First-principles data

tetragonal SrMg$_4$Sn$_2$ in #136; r2SCAN meta-GGA; net moment: 0.00 μB/formula unit
LiSc3Mg3Ga2 in P-62m; DFT (PBE); net moment: 0.00 μB/formula unit
tetragonal KGaPb$_2$ in #123; r2SCAN+rVV10; net moment: 0.00 μB/formula unit
trigonal Sr$_2$MgHg$_3$Bi$_4$ in #156; r2SCAN+rVV10; net moment: 0.00 μB/formula unit
cubic Pd$_5$Se$_8$ in #216; r2SCAN meta-GGA; net moment: 0.00 μB/formula unit
K2BeMnCl6 in R32; r2SCAN+U+rVV10; net moment: 5.0 μB/formula unit
Pd3Br2Cl4 in P-1; r2SCAN+rVV10; net moment: 0.00 μB/formula unit
Ti3Cu in P4/mmm; r2SCAN meta-GGA; net moment: 0.00 μB/formula unit